Simulation summary

Calculations on RuCu2Al in F-43m, #216 with HSEsol yield an average DOS within approximately ±0.2 eV of the Fermi level of 0.220 states/eV per atom and a mean Fermi speed of 7.780 10⁵ m/s. With optB88-vdW, we obtain for Ca2Rh3Pt in R-3m, #166 (pressure: 7.5 GPa) an average DOS within approximately ±0.2 eV of the Fermi level of 0.759 states/eV per atom. Calculations on Ta2WMoAs4 in Amm2, #38 with DFT-LDA yield an average DOS within approximately ±0.2 eV of the Fermi level of 0.426 states/eV per atom. With HSE12s, we obtain for Nb8Mn in I4/mmm an average DOS within approximately ±0.2 eV of the Fermi level of 0.971 states/eV per atom. With r2SCAN meta-GGA, we obtain for Ta2FeIr2CoAl2 in P-4m2, #115 an average DOS within approximately ±0.2 eV of the Fermi level of 0.331 states/eV per atom, a spin polarization near the Fermi level of 97.88 % and a largest single-site spin moment (m_max) of 1.553 μ_B. Calculations on NiPtAl2 in P4/mmm, #123 (fixed RhPtAl2 cell) with vdW-DF2 yield an average DOS within approximately ±0.2 eV of the Fermi level of 0.503 states/eV per atom, a mean Fermi speed of 5.991 10⁵ m/s and a largest single-site spin moment (m_max) of 0.000 μ_B. With r²SCAN+SOC, we obtain for Mo3RuCN3 in Pm, #6 an average DOS within approximately ±0.2 eV of the Fermi level of 0.354 states/eV per atom. With DFT (PBEsol), we obtain for Cd3STe2 in P-3m1 an average DOS within approximately ±0.2 eV of the Fermi level of 0.320 states/eV per atom. Calculations on NbFeIrNi in Pmmm with SCAN+rVV10 yield an average DOS within approximately ±0.2 eV of the Fermi level of 0.397 states/eV per atom, a mean Fermi speed of 4.429 10⁵ m/s, a spin polarization near the Fermi level of -60.20 % and a largest single-site spin moment (m_max) of 2.285 μ_B. With r2SCAN meta-GGA, we obtain for Nb2V3N5 in P-6m2, #187 an average DOS within approximately ±0.2 eV of the Fermi level of 0.124 states/eV per atom. Calculations on In2AlAs2Sb in P-3m1, #164 (under biaxial strain of -1.5% in the (0001) plane) with DFT-LDA yield an average DOS within approximately ±0.2 eV of the Fermi level of 0.460 states/eV per atom. With r2SCAN meta-GGA, we obtain for WMoGeSi3 in P4mm, #99 (under biaxial strain of +2.25% in the (001) plane) an average DOS within approximately ±0.2 eV of the Fermi level of 0.082 states/eV per atom, a strain energy Es of 20.17 meV/atom and an average in-plane normal stress (+ tensile, − compressive) of 10.03 GPa.